{"formula": "rock-salt AgF", "sg": "Fm-3m", "xc": "r2SCAN-L", "unit cell volume (8 atoms) [Å³]": 121.1, "volume per atom [Å³]": 15.14}
{"formula": "Gd₂SeO", "sg": "R3̄m, no. 166", "xc": "SevenNet-l3i5 (machine-learned potential)", "unit cell volume (hexagonal axes) [Å³]": 233.8, "number of formula units Z": 3, "volume per atom [Å³]": 19.48}
{"formula": "zinc-blende MgSe", "sg": "F4̄3m, no. 216", "xc": "DFT (PBE)", "unit cell volume [Å³]": 215.4, "number of formula units Z": 4}
{"formula": "Si₃GeO₈", "sg": "P3m1, no. 156", "xc": "DFT (PBE)", "unit cell volume [Å³]": 223.0, "number of formula units Z": 1}
{"formula": "argutite (GeO₂)", "xc": "DFT (PBE)", "unit cell volume [Å³]": 58.52, "number of atoms in the cell": 6, "volume per atom [Å³]": 9.754}
{"formula": "Ta₃TiV₂C₆", "sg": "P4mm, no. 99", "xc": "PET-OMat-S (machine-learned potential)", "unit cell volume [Å³]": 125.3, "number of formula units Z": 1, "volume per atom [Å³]": 10.44}
{"formula": "K₂Zn₃Se₄", "sg": "Ibam, no. 72", "xc": "r2SCAN+rVV10", "unit cell volume (36 atoms) [Å³]": 903.2}
{"formula": "Sr4Rh3P", "sg": "Pmm2", "xc": "PET-OMat-S (machine-learned potential)", "unit cell volume (Z = 1) [Å³]": 218.9, "volume per atom [Å³]": 27.36}